Simulation summary

Formula & Space group & Method & Field gradient Vzz (Cd) [×10²¹ V/m²] & Field gradient's asymmetry (Cd) & Field gradient Vzz (Rh) [×10²¹ V/m²] & Field gradient's asymmetry (Rh) \\
\hline
CdRhF5 & C2/c & r²SCAN & -6.74 & 0.23 & -8.86 & 0.79 \\